DFT results

HSE06 hybrid DFT gives Zn2NiCo (space group P4/mmm) a volume of the conventional unit cell of 46.54 Å³ and a number of formula units Z of 1. r2SCAN meta-GGA gives LaCa2H7 (space group P3m1) a volume of the conventional unit cell (10 atoms) of 125.3 Å³.